First-principles data

crystal  space group  case  functional  result
monoclinic chromium tin oxide CrSnO₄  P2₁/c  at 600 K  r²SCAN+U  lattice thermal conductivity (k_L) 7.2 W/m-K; κ_lat without phonon-isotope scattering 7.3 W/m-K; lattice thermal conductivity at a grain size of 100 nm 5.4 W/m-K; phononic thermal diffusivity 2.1 mm²/s; volumetric specific heat at constant volume 3.53 MJ/(m³ K); anharmonic phonon linewidth as a percentage of phonon frequency (weighted by heat capacity) 2.9
monoclinic strontium cobalt oxide SrCo₂O₄  P2₁/m  at 600 K  r²SCAN+U  lattice thermal conductivity along the a axis 16 W/m-K; κ_lat (b axis) 11 W/m-K; lattice thermal conductivity κ_l in the c direction 5.2 W/m-K